Compound & Symmetry & Theory & Unit-cell volume (8 atoms) [Å³] \\
\hline
PtSi & C2/m & r2SCAN meta-GGA & 129.3 \\